Calculated properties

MS2 predicts that rhombohedral ScGeSbTe4 (R3m) has a mean density of states in a window of roughly ±0.2 eV centred on E_F of 0.096 states/eV per atom.
DFT-LDA gives tetragonal LaZnGe3 (I-4m2) a mean density of states in a window of roughly ±0.2 eV centred on E_F of 0.381 states/eV per atom.
rSCAN predicts that SrYZn2Ga2 (P-3m1) has a mean density of states in a window of roughly ±0.2 eV centred on E_F of 0.368 states/eV per atom.
MS-PBEl predicts that ZnSnSe (P3m1) (on the lattice of HgSnSe) has a mean density of states in a window of roughly ±0.2 eV centred on E_F of 0.135 states/eV per atom.
vdW-DF2 predicts that trigonal Nb2C (P-3m1) (-1% equibiaxial strain in (11-20)) has a mean density of states in a window of roughly ±0.2 eV centred on E_F of 0.436 states/eV per atom, an average Fermi velocity of 2.955 10⁵ m/s, a strain energy per atom of 3.934 meV per atom and an average in-plane stress (tensile positive) of -4.150 GPa.
HSE06 hybrid DFT predicts that tetragonal Au3Mg4 (I4/mmm) (+3.6% equibiaxial strain in (110)) has a mean density of states in a window of roughly ±0.2 eV centred on E_F of 0.278 states/eV per atom, a strain energy per atom of 19.46 meV per atom and an average in-plane stress (tensile positive) of 4.194 GPa.
rev-vdW-DF2 gives the rhombohedral SrCa8Pd6(11-20) surface (R-3) (film 8.6 angstroms in thickness) a mean density of states in a window of roughly ±0.2 eV centred on E_F of 0.321 states/eV per atom.
TPSS predicts that trigonal Ti5NbC3 (P31m) has a mean density of states in a window of roughly ±0.2 eV centred on E_F of 0.871 states/eV per atom.
HISS gives the (001) surface of B19 MoRh (Pmma) (14.3 Å film) a mean density of states in a window of roughly ±0.2 eV centred on E_F of 0.635 states/eV per atom.
MS1 predicts that orthorhombic LaZn4Ga2 (Cmmm) (pressure: 5 GPa) has a mean density of states in a window of roughly ±0.2 eV centred on E_F of 0.288 states/eV per atom.
r2SCAN meta-GGA gives V2W (C2/m) a mean density of states in a window of roughly ±0.2 eV centred on E_F of 1.133 states/eV per atom, a Hill-averaged shear modulus G_H of 53.21 GPa, an isotropic Young's modulus in the Voigt–Reuss–Hill (VRH) scheme of 148.3 GPa, a VRH Poisson's ratio of 0.393, a longitudinal sound velocity v_l (polycrystalline) of 5.196 km s⁻¹ and a speed of sound (shear waves, polycrystal) of 2.179 km s⁻¹.
DFT (PBEsol) predicts that tetragonal TiVN (P4/mmm) (at the lattice parameters of TiTaN) has a mean density of states in a window of roughly ±0.2 eV centred on E_F of 0.536 states/eV per atom, an average Fermi velocity of 2.411 10⁵ m/s, a direction-averaged Drude plasma frequency of 3.011 eV, a ħω_p,ab of 3.021 eV, a c-axis Drude plasma frequency of 2.991 eV and an orientation-averaged ρλ product of 18.44 10⁻¹⁶ Ω m².
HISS predicts that orthorhombic Ti3MoIr2 (Cmmm) (ε_biax = +1% in the (001) plane, all other strains zero) has a mean density of states in a window of roughly ±0.2 eV centred on E_F of 0.112 states/eV per atom, a strain energy per atom of 5.714 meV per atom and an average in-plane stress (tensile positive) of 6.108 GPa.
PBEsol+SOC predicts that the tetragonal CeTeCl(100) surface (P4/nmm) (film 4.4 angstroms in thickness) has a mean density of states in a window of roughly ±0.2 eV centred on E_F of 2.958 states/eV per atom, a highest spin magnetic moment among all atomic sites of 0.923 Bohr magnetons and a maximum on-site orbital magnetic moment (absolute value) of 1.156 Bohr magnetons.
LDA (VWN) gives ScZrRhCu (F-43m) (+1.5% biaxial strain in the (001) plane) a mean density of states in a window of roughly ±0.2 eV centred on E_F of 0.781 states/eV per atom and an average Fermi velocity of 3.768 10⁵ m/s.
vdW-DF-cx predicts that La2Pd2Ag (Cmmm) (-3% biaxial strain in the (001) plane) has a mean density of states in a window of roughly ±0.2 eV centred on E_F of 0.693 states/eV per atom.